DFT results

| Crystal | Space group | Case | Method | Remark | Result |
|---|---|---|---|---|---|
| RuAg2Zn5 | I4/mmm | - | r²SCAN | - | E_hull 32 meV per atom; cohesive energy (E_coh) 2.52 eV/atom; density of states at the Fermi level 0.33 per eV per atom; γ_bare 6.32 mJ/(mol K²); density 9.21 g/cc |
| Ba2FeO4 | No. 14 | - | r2SCAN+U | - | vibrational entropy at 50 K 23.1 J/(mol K); vibrational entropy at 100 K 67.9 J/(mol K); vibrational entropy at 200 K 142.8 J/(mol K); vibrational entropy at 298 K 197.4 J/(mol K); vibrational entropy at 600 K 307.3 J/(mol K); vibrational entropy at 1000 K 394.1 J/(mol K) |
| EuIn2Pb | No. 123 | - | r²SCAN | - | E_hull 10 meV per atom; cohesive energy (E_coh) 2.93 eV/atom; density of states at the Fermi level 0.55 per eV per atom; γ_bare 5.24 mJ/(mol K²); density 8.92 g/cc; formation energy per atom including spin-orbit coupling -0.495 eV/atom |
| Ta2NbSi3C6 | P3m1 | - | PBEsol+DMFT | - | Sommerfeld constant 9.06 mJ/(mol K²) |
| La2Ni3Ga5 | No. 72 | - | r²SCAN | - | E_hull 18 meV per atom; cohesive energy (E_coh) 4.22 eV/atom; density of states at the Fermi level 0.47 per eV per atom; γ_bare 11.1 mJ/(mol K²); density 7.48 g/cc |
| D019 WCo3 | P63/mmc | -3% biaxial strain in the (10-10) plane | PBEsol+DMFT | - | Sommerfeld constant 16.956 mJ/(mol K²) |
| SrAu4Al | No. 63 | - | r²SCAN | - | E_hull 93 meV per atom; cohesive energy (E_coh) 3.68 eV/atom; density of states at the Fermi level 0.29 per eV per atom; γ_bare 4.14 mJ/(mol K²); density 12.15 g/cc; formation energy per atom including spin-orbit coupling -0.500 eV/atom |
| Cs2KAlH6 | No. 225 | - | r²SCAN | - | softest optical mode frequency at q = 0 (negative if unstable) 68.05 1/cm; directionally averaged linear coefficient of thermal expansion (CTE) at 300 K 24.61 ×10⁻⁶ K⁻¹; Grüneisen parameter at 300 K 1.275; isobaric heat capacity at 300 K 147.2 J/(mol K); S_298.15 199.0 J/(mol K) |
| Sr3Pt2Sn2 | No. 57 | - | r²SCAN | - | E_hull 0.0 meV per atom; cohesive energy (E_coh) 4.25 eV/atom; density of states at the Fermi level 0.36 per eV per atom; γ_bare 6.02 mJ/(mol K²); density 7.66 g/cc; formation energy per atom including spin-orbit coupling -0.903 eV/atom |
| ZnS2O6F2 | No. 147 | - | r2SCAN+rVV10 | - | CV at 50 K 42 J/(mol K); CV at 100 K 89 J/(mol K); CV at 200 K 144 J/(mol K); CV at 298 K 179 J/(mol K); CV at 600 K 234 J/(mol K); CV at 1000 K 257 J/(mol K) |
| CaRhIr | No. 63 | - | r2SCAN, harmonic | - | first phonon band gap edge ratio from r2SCAN (upper/lower, 1 when there is no gap) 1; zero-point energy (r2SCAN) 28.7 meV per atom; DFT (r2SCAN) vibrational entropy at T = 298 K 103.8 J/(mol K) |
| Bi-substituted Cu3Sn (3 of 10 Sn sites) | - | - | r²SCAN | it fails the test of stability | (V_compound − V_elements)/V_elements -9.59 %; energy of formation ΔEf 0.0615 eV/atom; E_hull (compound itself excluded from the hull) 0.080 eV/atom |
| UCuGe | No. 187 | - | r²SCAN | - | E_hull 0.0 meV per atom; cohesive energy (E_coh) 4.75 eV/atom; density of states at the Fermi level 0.74 per eV per atom; γ_bare 5.28 mJ/(mol K²); density 10.42 g/cc; formation energy per atom including spin-orbit coupling -0.334 eV/atom |
| diniobium nitride (Nb2N) | No. 136 | - | PBEsol+DMFT | - | Sommerfeld constant 6.255 mJ/(mol K²) |
| LaPtCu2Ga2 | No. 65 | - | r²SCAN | - | E_hull 108 meV per atom; cohesive energy (E_coh) 4.41 eV/atom; density of states at the Fermi level 0.55 per eV per atom; γ_bare 7.74 mJ/(mol K²); density 9.64 g/cc; formation energy per atom including spin-orbit coupling -0.561 eV/atom |
| Cu2CdSiTeS3 | Cm | - | r²SCAN | - | CV at 50 K 62.4 J/(mol K); CV at 100 K 114.4 J/(mol K); CV at 200 K 163.2 J/(mol K); CV at 298 K 180.8 J/(mol K); CV at 600 K 194.4 J/(mol K); CV at 1000 K 197.6 J/(mol K) |